DFT results

* TaRe₃Be₈ [P3m1]: r2SCAN mean atoms-in-molecules (AIM) basin volume for Ta 13.7 Å^3, mean atoms-in-molecules (AIM) basin volume for Re 25.6 Å^3, mean atoms-in-molecules (AIM) basin volume for Be 3.3 Å^3
* NiGa2O4 [Imma]: r2SCAN+U mean atoms-in-molecules (AIM) basin volume for Ni 11.0 Å^3, mean atoms-in-molecules (AIM) basin volume for Ga 6.9 Å^3, mean atoms-in-molecules (AIM) basin volume for O 11.9 Å^3
* MgIn₂Ga₉ [P4/mmm]: r2SCAN mean atoms-in-molecules (AIM) basin volume for Mg 6.1 Å^3, mean atoms-in-molecules (AIM) basin volume for In 23.5 Å^3, mean atoms-in-molecules (AIM) basin volume for Ga 20.5 Å^3
* Na₂TlBiI₆ [R3]: r2SCAN+rVV10 mean atoms-in-molecules (AIM) basin volume for Na 10.2 Å^3, mean atoms-in-molecules (AIM) basin volume for Tl 33.2 Å^3, mean atoms-in-molecules (AIM) basin volume for Bi 24.8 Å^3, mean atoms-in-molecules (AIM) basin volume for I 53.6 Å^3
* LaCo₄Al [Cmmm]: r2SCAN mean atoms-in-molecules (AIM) basin volume for La 20.3 Å^3, mean atoms-in-molecules (AIM) basin volume for Co 14.9 Å^3, mean atoms-in-molecules (AIM) basin volume for Al 12.9 Å^3
* vanadium(III) oxyfluoride [P2/m]: r2SCAN+U mean atoms-in-molecules (AIM) basin volume for V 8.1 Å^3, mean atoms-in-molecules (AIM) basin volume for O 13.0 Å^3, mean atoms-in-molecules (AIM) basin volume for F 11.8 Å^3
* La₃PdAg₃ [Imm2]: r2SCAN mean atoms-in-molecules (AIM) basin volume for La 25.5 Å^3, mean atoms-in-molecules (AIM) basin volume for Pd 24.9 Å^3, mean atoms-in-molecules (AIM) basin volume for Ag 28.6 Å^3
* Mo₂AlC MAX phase: r2SCAN mean atoms-in-molecules (AIM) basin volume for Mo 15.8 Å^3, mean atoms-in-molecules (AIM) basin volume for Al 12.3 Å^3, mean atoms-in-molecules (AIM) basin volume for C 9.0 Å^3
* Cs₂RbPuF₆ [Fm-3m]: r2SCAN+U mean atoms-in-molecules (AIM) basin volume for Cs 40.5 Å^3, mean atoms-in-molecules (AIM) basin volume for Rb 24.2 Å^3, mean atoms-in-molecules (AIM) basin volume for Pu 18.6 Å^3, mean atoms-in-molecules (AIM) basin volume for F 19.2 Å^3
* LaIrF₇ [P2₁/c]: r2SCAN mean atoms-in-molecules (AIM) basin volume for La 17.8 Å^3, mean atoms-in-molecules (AIM) basin volume for Ir 12.2 Å^3, mean atoms-in-molecules (AIM) basin volume for F 15.1 Å^3
* Rh₂Sn₃ [P6₃/mmc]: r2SCAN mean atoms-in-molecules (AIM) basin volume for Rh 20.3 Å^3, mean atoms-in-molecules (AIM) basin volume for Sn 20.5 Å^3
* LiInSnSe4 [I-4]: r2SCAN+rVV10 mean atoms-in-molecules (AIM) basin volume for Li 3.8 Å^3, mean atoms-in-molecules (AIM) basin volume for In 20.9 Å^3, mean atoms-in-molecules (AIM) basin volume for Sn 21.3 Å^3, mean atoms-in-molecules (AIM) basin volume for Se 37.2 Å^3
* Hf2CoGe2 [C2/m]: r2SCAN mean atoms-in-molecules (AIM) basin volume for Hf 14.5 Å^3, mean atoms-in-molecules (AIM) basin volume for Co 14.4 Å^3, mean atoms-in-molecules (AIM) basin volume for Ge 19.0 Å^3
* Ca3Mg8Zn3 [Immm]: r2SCAN mean atoms-in-molecules (AIM) basin volume for Ca 16.8 Å^3, mean atoms-in-molecules (AIM) basin volume for Mg 21.7 Å^3, mean atoms-in-molecules (AIM) basin volume for Zn 38.6 Å^3
* ScTe₄ [P4/mcc]: r2SCAN+rVV10 mean atoms-in-molecules (AIM) basin volume for Sc 11.7 Å^3, mean atoms-in-molecules (AIM) basin volume for Te 36.0 Å^3
* Na₂MoF₆ [P4₂/mnm]: r2SCAN+U mean atoms-in-molecules (AIM) basin volume for Na 8.2 Å^3, mean atoms-in-molecules (AIM) basin volume for Mo 10.7 Å^3, mean atoms-in-molecules (AIM) basin volume for F 16.6 Å^3
* SrRuSn2 [P21/m]: r2SCAN mean atoms-in-molecules (AIM) basin volume for Sr 20.6 Å^3, mean atoms-in-molecules (AIM) basin volume for Ru 23.7 Å^3, mean atoms-in-molecules (AIM) basin volume for Sn 29.8 Å^3
* Sr₂Zn₂In [C2/c]: r2SCAN mean atoms-in-molecules (AIM) basin volume for Sr 21.9 Å^3, mean atoms-in-molecules (AIM) basin volume for Zn 28.1 Å^3, mean atoms-in-molecules (AIM) basin volume for In 38.0 Å^3
* La2AuO2 [I4/mmm]: r2SCAN mean atoms-in-molecules (AIM) basin volume for La 20.4 Å^3, mean atoms-in-molecules (AIM) basin volume for Au 37.8 Å^3, mean atoms-in-molecules (AIM) basin volume for O 13.7 Å^3
* CaNiAg [Imma]: r2SCAN mean atoms-in-molecules (AIM) basin volume for Ca 13.9 Å^3, mean atoms-in-molecules (AIM) basin volume for Ni 18.5 Å^3, mean atoms-in-molecules (AIM) basin volume for Ag 22.5 Å^3
* Ta₅Zn [Cmmm]: r2SCAN mean atoms-in-molecules (AIM) basin volume for Ta 17.7 Å^3, mean atoms-in-molecules (AIM) basin volume for Zn 15.6 Å^3
* ScTaRu₂ [Fm-3m]: r2SCAN mean atoms-in-molecules (AIM) basin volume for Sc 9.3 Å^3, mean atoms-in-molecules (AIM) basin volume for Ta 14.4 Å^3, mean atoms-in-molecules (AIM) basin volume for Ru 19.9 Å^3
* Pd₃InSb₂ [P2₁/m]: r2SCAN mean atoms-in-molecules (AIM) basin volume for Pd 18.8 Å^3, mean atoms-in-molecules (AIM) basin volume for In 18.1 Å^3, mean atoms-in-molecules (AIM) basin volume for Sb 21.6 Å^3
* Cm4Rh3Cu [Pmm2]: r2SCAN average Bader volume of Cm 21.3 Å^3, mean atoms-in-molecules (AIM) basin volume for Rh 23.3 Å^3, mean atoms-in-molecules (AIM) basin volume for Cu 19.2 Å^3